compound & symmetry & case & theory & remark & result \\
\hline
WFe2Be & Fm-3m & - & r2SCAN & - & DOS at the Fermi level (SOC included) 0.38 per eV per atom; cohesive energy with SOC 5.04 eV atom⁻¹ \\
SnTeSe4 & C2/m & - & r²SCAN and r²SCAN+rVV10 & - & highest LO frequency of the IR-active modes 248 1/cm \\
C17H10Br2O4S & P-1 & - & HSE06 & - & theoretical minimum vertical gap between the valence and conduction bands 3.74 eV; theoretical electronic band gap E_g with SOC included 3.74 eV \\
Sr3In2N4 & C2/c & - & r2SCAN & - & d_NN(In–N) 2.17 Å; d_NN(Sr–N) 2.57 Å \\
Sr4MnN4 & Pnma & - & r2SCAN & - & bulk modulus B_0 56 GPa \\
B2 ScAu & - & - & r2SCAN & - & modulus of rigidity 41.8 GPa; Young's modulus 112 GPa; Poisson's ratio (μ) 0.34; crystallographic density D_x 10.4 g/cc; bulk modulus of elasticity 117 GPa; universal elastic anisotropy (A_U) 0.56 \\
IrPtAl2 & Cmmm & - & HSE06 & - & v_t (polycrystal) 2.838 km s⁻¹; θ_D from elastic constants 392.9 K \\
MgPdPtZn & F-43m & - & r2SCAN & elastically unstable & crystallographic density D_x 11.1 g/cc \\
Sr(BF4)Br & Pmn21 & - & r2SCAN & - & principal component of the electric field gradient at the strontium site -3.37 ×10²¹ V/m²; Sr-site field-gradient asymmetry parameter 0.59; absolute value of eQV_zz/h at the strontium nucleus 24.8 MHz; highest ν_NQR(Sr) 4.02 MHz; principal component of the electric field gradient at the boron site -0.22 ×10²¹ V/m²; B-site field-gradient asymmetry parameter 0.40 \\
Ni14AlSb & P4/mmm & - & r2SCAN & - & theoretical electronic band gap E_g with SOC included 0.00 eV \\
Ba2YWO6 & P42/m & - & r²SCAN+U & - & average Bader charge of Ba 1.58 e; average Bader charge of Y 2.20 e; average Bader charge of W 2.87 e; average Bader charge of O -1.37 e \\
Na3Tl3RuO8 & C2/m & - & r2SCAN & - & d_NN(Ru–O) 1.97 Å; d_NN(Tl–O) 2.18 Å; d_NN(Na–O) 2.40 Å \\
FeSbAs & P21/c & - & r2SCAN & - & principal component of the electric field gradient at the arsenic site -16.9 ×10²¹ V/m²; As-site field-gradient asymmetry parameter 0.24; absolute value of eQV_zz/h at the arsenic nucleus 127 MHz; highest ν_NQR(As) 64.1 MHz \\
Cu2ZnTiS4 & I-42m & - & r²SCAN + SOC & The undoped crystal's own electrons and holes change the coefficient by 10 μV/K or more up to 10¹⁸ per cm³ at 600 K and up to 10¹⁹ at 900 K, and the second set's often at heavier doping and lower temperature too. Those values, of which some even have their sign reversed, hang on the gap, and on giving electrons and holes the same relaxation time. r2SCAN usually makes a gap too narrow. HSE06 gives these bands a gap of 1.64 eV & σ/τ at zero doping and T = 600 K 0.0064 ×10¹⁸ per Ω m s; σ/τ at zero doping and T = 900 K 0.13 ×10¹⁸ per Ω m s \\
Be2TeSe & I-42d & Te vacancy & r²SCAN with HSE06 band edges & - & spectral width of the emission at T = 300 K (e⁻ capture, initial q = +2) 0.34 eV \\
Li4Y3NpSe8 & R-3m & - & r2SCAN & - & energy above the hull (EAH) 6 meV atom⁻¹; cohesive energy of the solid 4.61 eV atom⁻¹; crystallographic density D_x 5.12 g/cc; formation energy with SOC -1.887 eV atom⁻¹ \\
Sc4Pd3Pt & R-3m & - & r2SCAN & - & d_NN(Sc–Pt) 2.83 Å; d_NN(Sc–Pd) 2.84 Å \\
C3H6N14O2 & P-1 & - & r²SCAN+rVV10 & - & mean atomic volume 9.4 Å^3/atom \\
WCoPt & Imm2 & - & r2SCAN & metallic, and in good metals electrons carry most of the heat & B/G 2.20; longitudinal acoustic velocity 5.02 km s⁻¹; transverse acoustic velocity 2.67 km s⁻¹; average sound speed v_avg 2.98 km s⁻¹; Debye temperature θ_D 370 K; κ_ph,min 1.0 W/m-K \\
Mg3MoN4 & Pmn21 & Fe_Mg, crystallographic site 4b, atomic coordinates (0.25, 0.33, 0.5) & r²SCAN with HSE06 band edges & - & PL band width W(300 K) for hole capture by the 0 state 0.46 eV \\
Po2Se & P63mc & - & r²SCAN+rVV10 & - & energy above the hull (EAH) 0.0 meV atom⁻¹; cohesive energy of the solid 2.58 eV atom⁻¹; crystallographic density D_x 8.39 g/cc; formation energy with SOC 0.032 eV atom⁻¹ \\
LiIrSSe & R3m & - & HSE06 & - & theoretical band-gap energy 1.76 eV \\
ordered Ti0.5Hf0.5C & R-3m & - & LDA & - & mean atomic volume 10.9 Å^3/atom \\
Sr3CeTh2P6 & C2/m & - & HSE06 & - & theoretical band-gap energy 0.99 eV \\
NiCoO3 & P-1 & - & r²SCAN+U & - & B/G 1.92; longitudinal acoustic velocity 7.64 km s⁻¹; transverse acoustic velocity 4.24 km s⁻¹; average sound speed v_avg 4.72 km s⁻¹; Debye temperature θ_D 672 K; κ_ph,min 2.1 W/m-K \\
SrCaCo(PO4)2 (01-1) surface & P-1 & top layer 2 O, then O, from the bulk band edges & r²SCAN+U & - & surface electron affinity (EA) 2.77 eV \\
HfMnPt2 & P4/mmm & - & r2SCAN & - & net magnetic moment μ 0.00 Bohr magnetons per atom \\
Nd8CoGa3 & P63mc & - & r2SCAN & - & net magnetic moment excluding 4f moments 0.05 μB per formula unit; magnetization excluding 4f moments 0.002 T; percent spin polarization at the Fermi level excluding 4f moments 43 \\
Sc2CuAu & Fm-3m & (100) surface, ending in CuAu over 2 Sc and, on the other side, ending in 2 Sc over CuAu & r2SCAN & - & surface energy γ̄ (mean of top and bottom surfaces) 1.67 J/m2; mean direction-averaged surface stress (tensile positive) 0.9 N/m \\
Rb2PdBr4 & I4/mmm & - & SCAN & - & theoretical band-gap energy 1.71 eV \\
Mn4FePtNi4 & P4mm & - & HSE06 & - & ΔE_f -0.36 eV atom⁻¹ \\
InGaZnO4 & P2/m & (Va_In + Al_Ga) complex, alloy with ordered site occupancy & HSE06 & the host may rearrange around Al_Ga–v_In(0); Al_Ga–v_In can rearrange into a lower defect; the host may rearrange around v_In(0) & complex binding energy (Fermi level at the valence band maximum, energy cost of separating the pair) 0.05 eV; complex binding energy (neutral pair from neutral constituents, energy cost of separating the pair) 0.05 eV \\